DFT results

* Er3GaS6 in Cmc21: DFT-r2SCAN (remark: signs depend on the cell's orientation) electro-optic tensor element r33 2.54 pm/V, electro-optic tensor element r23 -1.69 pm/V, electro-optic tensor element r42 -1.33 pm/V, electro-optic tensor element r13 -0.89 pm/V, electro-optic tensor element r51 -0.83 pm/V
* half-Heusler TaCoSn: DFT-r2SCAN (remark: without LO-TO splitting) highest optical phonon frequency at Γ 261 1/cm